Computed values

- CsErZnTe3 (#63): r2SCAN+rVV10 hole mass (along a) 0.18 m_e, hole mass (along c) 1.2 m_e, hole mass (along b) 2.5 m_e
- Re4Fe2PtPd3 (#99): r2SCAN-L net magnetic moment 0.4 μB/atom
- CuHg2BS4 (I-4): HLE16 mean electron effective mass 0.21 m_e
- In3GeO6 (#36): r²SCAN formation energy -1.7 eV/atom
- CuAu-ordered InGaP2: B3LYP net magnetic moment 0.0 μB/atom
- NaLiRuNbO6 (#7): r²SCAN shear modulus 75 GPa, Young's modulus 188 GPa
- Pb2Sn2SeTe3 (R-3m), (10-10) surface, 6.4 Å film: HSE12 computed band gap 0.6 eV
- α′-Ga2S3 (#9), phosphorus-on-sulfur substitution (P_S), site 4a at 0.36 0.41 0.12, in the growth that favours it most: r2SCAN with HSE06 band edges formation energy with Fermi level in mid gap 0.69 eV
- Li2AgBiF6 (#146): r²SCAN formation energy -2.5 eV/atom
- BaSi4O9 (#188), at 600 K: r²SCAN median free path (heat carriers) 3.2 nm, median speed (heat carriers) 3.0 km/s, median lifetime (heat carriers) 1.1 ps
- ScZrAu2Zn2 (#164): r²SCAN shear modulus 40.1 GPa, Young's modulus 108 GPa, Poisson ratio 0.34, density 10.3 g/cm³, hydrostatic bulk modulus 105 GPa, universal anisotropy index 1.4
- InS (#187): r2SCAN+rVV10 formation energy -0.7 eV/atom; vs experiment: InS (Pnnm): formation enthalpy -138.1 kJ/mol (298.15 K)
- RbB2NbO6 (R-3), on the lattice of KB2NbO6: r²SCAN static dielectric constant 10
- MgCdS2 (P-4m2): Meep, on r2SCAN with the gap of HSE06 efficiency of a flat lens's zone at 633 nm 37 %
- CuAg14Zn (#38): r²SCAN resistivity times mean free path along worst axis 13.3 ×10⁻¹⁶ Ω m²
- Y3IrGa3Ge2 (P-62m): r²SCAN resistivity times mean free path along worst axis 39.6 ×10⁻¹⁶ Ω m²
- La2CoGe (#11): r²SCAN unscreened plasma energy of free electrons 2.14 eV, least unscreened plasma energy over polarisations 1.44 eV, lowest plasmon 12.39 eV, sunlight absorbed by an opaque piece 50 %, daylight through a 10 nm film 28 %, width of hyperbolic range 0.00 eV
- HfCrIr2 (P4/mmm): r²SCAN states at the Fermi level 0.44 per eV per atom
- NaBC4O8 (#63), at 300 K: r²SCAN cubic forces at classical thermal displacements percent of harmonic 12
- CrAl2 (#63): r²SCAN density 3.96 g/cm³, cohesive energy 3.69 eV/atom, states at Fermi level 0.473 per eV per atom
- La2Cu3Zn5 (P-4m2): r²SCAN interband ε2 (3 eV) 7.5, interband ε2 (5 eV) 6.6
- La2MgZrO6 (P21/c), at 600 K: r²SCAN frequency below which heat is carried in 100 nm grains (50%) 57 cm-1, frequency below which heat is carried in 100 nm grains (90%) 270 cm-1
- Ta2MnAl3 (R-3m), gap: HSE06: Meep, on r2SCAN mask's difference in best focus between two pitches 5.5 nm, contrast of the mask's dense lines 97.8 %
- Sr6La4Zn3Ru2O20 (#1): r²SCAN distance to the next valence band of its spin 0.23 eV
- VFeZn2 (I4/mmm): r²SCAN plasma frequency 3.61 eV, rms Fermi velocity 3.66 ×10⁵ m/s, resistivity times mean free path 15.8 ×10⁻¹⁶ Ω m², lowest plasma frequency 3.05 eV, highest plasma frequency 3.86 eV, resistivity times mean free path along best axis 14.1 ×10⁻¹⁶ Ω m²
- fresnoite-type (NH4)2V3O8: r2SCAN+U+rVV10 net magnetic moment 0.0 μB/atom
- HfZr3O8 (#121), neutral zirconium vacancy defect (v_Zr), site 4d at 0 0.5 0.25, Zr-rich: r²SCAN formation energy 14.7 eV
- Hg2ZnSe2S (#36): HSE06 computed band gap 0.8 eV
- Fe2Si (#123): r²SCAN elastic constant (C11) 347 GPa, elastic constant (C12) 160 GPa, elastic constant (C13) 174 GPa, elastic constant (C33) 357 GPa, elastic constant (C44) 130 GPa, elastic constant (C66) 138 GPa
- CsBaPS4 (Pnma), at 300 K: r2SCAN+rVV10 lattice thermal conductivity (a) 0.48 W/(m K), lattice thermal conductivity (b) 0.70 W/(m K), lattice thermal conductivity (c) 0.54 W/(m K)
- NaAgMoCl6 (#163): r2SCAN+U net magnetic moment 0.2 μB/atom
- CsKCuBrCl6 (#129): r²SCAN volume 30 Å³/atom